AlMg3O7Sb in I4mm, no. 107 | r²SCAN | total spin moment 0.00 μB per formula unit
C4Ca3Ir in Immm, no. 71 | r²SCAN | total spin moment 0.00 μB per formula unit
lithium chromium oxide in C2/m, no. 12 | optB86b-vdW | total spin moment 0.00 μB per formula unit
Ag4Au9 in Fm-3m, no. 225 | r²SCAN | total spin moment 0.00 μB per formula unit
Y2Cu2In in P4/mbm | r²SCAN | total spin moment 0.00 μB per formula unit
AlCo2Cu2Rh in Imm2, no. 44 | PBEsol (remark: another spin order may be lower) | total spin moment 2.96 μB per formula unit
FeCo2Rh in I-4m2 | PBEsol (remark: another spin order may be lower) | total spin moment 5.94 μB per formula unit
SmHf2N3 in I4/mmm | r²SCAN (remark: 4f moments left out) | total spin moment 0.00 μB per formula unit
FeCo3 in P2/m | PBE | total spin moment 7.28 μB per formula unit
Cr4MnFeB4 in P4/m | PBEsol (remark: another spin order may be lower) | total spin moment 3.02 μB per formula unit
VOTe in Cmmm | PBEsol (remark: another spin order may be lower) | total spin moment 1.33 μB per formula unit
BaCo3O5Sr in Imm2, no. 44 | PBEsol (remark: another spin order may be lower) | total spin moment 6.93 μB per formula unit
Au2BiLa4Y in I4/mcm, no. 140 | r2SCAN+rVV10 | total spin moment 0.89 μB per formula unit
Pt3Ta in Pm-3m, no. 221 | r²SCAN (remark: the magnetic order is undecided) | total spin moment 0.00 μB per formula unit
Co8RhS8 in Fm-3m, no. 225 | r²SCAN | total spin moment 0.00 μB per formula unit
F4IO2Sb in C2, no. 5 | r2SCAN+D4 | total spin moment 0.00 μB per formula unit